When Cs2Be2Br3Cl3 (P1) is calculated with PET-OMat-S (machine-learned potential), the unit cell volume (10 atoms) is 342.4 Å³.

We ran HSE06 on RbNaLiSb (R3m) and found that its unit cell volume (hexagonal axes, 12 atoms) is 428.1 Å³ and its volume per atom is 35.68 Å³.

When Hg2MgSSe2 (P-3m1) is calculated with r²SCAN, the unit cell volume is 131.7 Å³ and the number of atoms in the cell is 6.

When K3TaNb2O9 (Amm2) is calculated with MACE-MPA-0+D3(BJ) (machine-learned potential), the unit cell volume is 395.3 Å³ and the number of atoms in the cell is 30.

We ran PET-OMat-S+D3(BJ) (machine-learned potential) on AlGeO3 (P-31m) and found that its unit cell volume (Z = 2) is 117.6 Å³.

When cubic Na2WO4 is calculated with r²SCAN+D4, the unit cell volume is 742.6 Å³ and the number of atoms in the cell is 56.

We ran r²SCAN+rVV10 on LaS (P63/mmc) and found that its unit cell volume is 102.4 Å³ and its number of formula units Z is 2.

When CdIn (R-3m) is calculated with LDA, the unit cell volume (hexagonal axes, 6 atoms) is 134.8 Å³ and the volume per atom is 22.47 Å³.

When BeTe (F-43m) is calculated with HSE06+D3, the unit cell volume (Z = 4) is 170.2 Å³ and the volume per atom is 21.27 Å³.

We ran HSE06 on Tl2Au2Se3S (Amm2) and found that its unit cell volume is 444.9 Å³ and its number of formula units Z is 2.

We ran MACE-MPA-0 (machine-learned potential) on calcite-type FeBO3 (remark: not the ground state) and found that its unit cell volume (hexagonal axes, 30 atoms) is 279.0 Å³.

When CdSe (P3221) is calculated with HSE06+D3, the unit cell volume is 141.7 Å³, the number of formula units Z is 3 and the volume per atom is 23.62 Å³.

When Al3Cu4 (I4/mmm) is calculated with PBEsol, the unit cell volume (14 atoms) is 178.5 Å³ and the volume per atom is 12.75 Å³.

We ran r²SCAN+rVV10 on C5H12ClN (P21/c) and found that its unit cell volume (Z = 4) is 660.4 Å³.

We ran PBE+U on tetragonal SrTiO3 (I4/mcm) and found that its unit cell volume is 247.3 Å³, its number of atoms in the cell is 20 and its volume per atom is 12.36 Å³.

When SiN2O7 (P-1) is calculated with r²SCAN+rVV10, the unit cell volume is 503.6 Å³ and the number of atoms in the cell is 40.